formula, symmetry, method, remark, unit cell volume [Å³], number of atoms in the cell
monoclinic Sn5Se6, "C2/m, no. 12", GAM, doubtful: it relaxed to a cell whose proportions differ from the given one's by over 8%, 745.2, 22